Formula & Symmetry & Functional & Remark & Result \\
\hline
Li$_2$HfI$_6$ & #146 & r²SCAN+rVV10 & - & unit cell volume (hexagonal axes) 906.1 Å³; number of formula units Z 3; volume per atom 33.56 Å³ \\
Sc$_{39}$N$_{34}$ & #164 & r2SCAN & - & volume of the conventional unit cell (73 atoms) 898.6 Å³ \\
CaHfO$_2$Te & #107 & MACE-MPA-0+D3(BJ) (machine-learned potential) & - & unit cell volume 165.4 Å³; number of atoms in the cell 10; volume per atom 16.54 Å³ \\
ScAlN2 & P4mm & r2SCAN & - & unit cell volume 119.8 Å³; number of formula units Z 3 \\
C$_6$H$_{10}$O$_3$ & #145 & r²SCAN+D3(BJ) & doubtful: two programs disagree under rVV10 & unit cell volume 475.3 Å³; number of formula units Z 3; volume per atom 8.339 Å³ \\
AlB2-type VB2 & P6/mmm & rVV10 & - & unit cell volume 23.64 Å³; number of formula units Z 1 \\
HgAl$_2$Se$_2$ & #166 & r2SCAN & - & cell volume (hexagonal axes, Z = 3) 420.3 Å³; volume per atom 28.02 Å³ \\
Sr$_3$NiFe$_2$O$_9$ & #164 & r²SCAN+U & - & unit cell volume (15 atoms) 168.6 Å³; volume per atom 11.24 Å³ \\
Li$_6$S$_2$HBr & #5 & PBEsol & - & volume of the unit cell 341.3 Å³; number of atoms in the cell 20; volume per atom 17.07 Å³ \\
PdAgO$_2$ & #47 & HSE06 & - & cell volume (Z = 1) 54.31 Å³ \\
MgGeZnSe$_3$ & #156 & r2SCAN & - & unit cell volume 123.6 Å³; number of formula units Z 1; volume per atom 20.61 Å³ \\
Sr6BiAl(BO3)6 & No. 148 & r2SCAN & - & cell volume (hexagonal axes) 1186 Å³; number of formula units Z 3 \\
HfPt$_2$Se$_5$Te & #156 & vdW-DF3-opt2 & - & cell volume 208.0 Å³; number of atoms in the cell 9 \\
K$_2$HgSiSe$_4$ & #121 & MACE-MPA-0+D3(BJ) (machine-learned potential) & - & cell volume V 435.6 Å³; number of formula units Z 2 \\
Ga2TeS & P63mc & PET-OMat-S+D3(BJ) (machine-learned potential) & - & unit-cell volume 205.2 Å³; number of atoms in the cell 8 \\
SrCuZn$_2$ & #63 & r2SCAN & - & unit cell volume 331.2 Å³; number of formula units Z 4; volume per atom 20.70 Å³ \\